DFT results

When VSnSe2Te2 in No. 10 is calculated with PBEsol+DMFT (remark: not the ground state), the electronic specific-heat coefficient γ is 19.956 mJ/(mol K²).
We ran PBEsol+DMFT on Sr2PdNiAs4 in No. 6 and found that its electronic specific-heat coefficient γ is 6.064 mJ/(mol K²).
When CsCl-type TiFe is calculated with r2SCAN, harmonic, the band-edge frequency ratio f_upper/f_lower of the first phononic bandgap calculated with r2SCAN (1 if no gap exists) is 1, the zero-point energy (ZPE) calculated with r2SCAN is 46.3 meV atom⁻¹ and the lattice vibrational entropy (r2SCAN, T = 298 K) is 45.4 J/(mol K). In experiments on it, the standard entropy is 52.7 J/(mol K).
We ran r2SCAN on LaFeSi2 in No. 2 and found that its energy above the hull (EAH) is 14 meV atom⁻¹, its atomization energy per atom is 5.05 eV atom⁻¹, its electronic density of states at the Fermi level N(EF) is 0.42 per eV per atom, its unrenormalized Sommerfeld coefficient γ0 is 3.96 mJ/(mol K²) and its density ρ is 5.63 g/cc.
When BaSr3In3 in No. 166 is calculated with r2SCAN, the energy above the hull (EAH) is 66 meV atom⁻¹, the atomization energy per atom is 2.53 eV atom⁻¹, the electronic density of states at the Fermi level N(EF) is 0.78 per eV per atom, the unrenormalized Sommerfeld coefficient γ0 is 12.88 mJ/(mol K²) and the density ρ is 4.49 g/cc.
We ran PBEsol+DMFT on CuAsS4 in No. 12 and found that its electronic specific-heat coefficient γ is 3.588 mJ/(mol K²).
We ran PBEsol+DMFT at 600 K on Ba2RhO4 in I4/mmm and found that its magnetic-ion character at the poorer band edge in DMFT, set to 0 if gapless or if a wide band determines the gap is 0.00 % and its electronic heat capacity coefficient by DMFT is 19.67 mJ/(mol K²).
When HfCo2Ga in Fm-3m is calculated with PBEsol+DMFT, the electronic specific-heat coefficient γ is 23.424 mJ/(mol K²).
We ran r2SCAN, harmonic, at constant volume on yttrium dialuminide (YAl2) in No. 227 and found that its r²SCAN-calculated harmonic lattice heat capacity Cv at 298 K is 68.4 J/(mol K).
We ran r2SCAN on PdSn4 and found that its ΔV/V on formation from the elements is -3.63 %, its formation enthalpy ΔHf is -121.0 kJ/mol and its energy relative to competing phases is 0.305 kJ/mol.
We ran r2SCAN on PrNiGa in No. 62 and found that its energy above the hull (EAH) is 14 meV atom⁻¹, its electronic density of states at the Fermi level N(EF) is 0.64 per eV per atom, its unrenormalized Sommerfeld coefficient γ0 is 4.50 mJ/(mol K²) and its density ρ is 7.75 g/cc.
When V9InSn2 in Cmcm is calculated with PBEsol+DMFT at 600 K with a fixed double counting, the magnetic-ion character at the poorer band edge in DMFT, set to 0 if gapless or if a wide band determines the gap is 0.00 % and the electronic heat capacity coefficient by DMFT is 43 mJ/(mol K²).
We ran PET-MAD, harmonic, on a structure that the potential relaxed and DFT didn't on Ca3RuInP4 in No. 36 and found that its upper-to-lower edge frequency ratio of the lowest phonon band gap (machine-learning potential, 1 if no gap) is 1.06, its zero-point energy from a machine-learned potential is 37.5 meV atom⁻¹ and its vibrational entropy at 298 K from a machine-learning potential is 267.3 J/(mol K).
We ran r2SCAN+rVV10 on La6SnGe2Te3 in C2/m and found that its energy above the hull (EAH) is 21 meV atom⁻¹, its atomization energy per atom is 5.17 eV atom⁻¹, its electronic density of states at the Fermi level N(EF) is 0.11 per eV per atom, its unrenormalized Sommerfeld coefficient γ0 is 3.1 mJ/(mol K²), its density ρ is 6.14 g/cc and its DFT+SOC formation energy is -1.464 eV atom⁻¹.
When MgMnTiS4 in No. 74 is calculated with r2SCAN, the S_vib(50 K) is 16.1 J/(mol K), the S_vib(100 K) is 57.4 J/(mol K), the S_vib(200 K) is 138.6 J/(mol K), the S_vib(298 K) is 198.8 J/(mol K), the S_vib(600 K) is 314.3 J/(mol K) and the S_vib(1000 K) is 402.5 J/(mol K).
We ran r2SCAN on NaCuMnSe3 in No. 11 and found that its energy above the hull (EAH) is 18 meV atom⁻¹, its atomization energy per atom is 3.36 eV atom⁻¹, its electronic density of states at the Fermi level N(EF) is 0.32 per eV per atom, its unrenormalized Sommerfeld coefficient γ0 is 4.56 mJ/(mol K²) and its density ρ is 5.03 g/cc.